LiSi$_{3}$B (Pnma, orthorhombic) / DFT (r2SCAN) / total magnetic moment 0.00 μB per formula unit